Calculated properties

Compound	Theory	Conduction band offset E_c(AlAs) − E_c(In0.1875Al0.8125As) [eV]	Valence band offset E_v(In0.1875Al0.8125As) − E_v(AlAs) [eV]	Computed bandgap of In0.1875Al0.8125As [eV]	Computed bandgap of AlAs [eV]
In0.1875Al0.8125As/AlAs on In0.1875Al0.8125As(001)	HSE06+SOC	-0.160	0.0646	1.97	1.87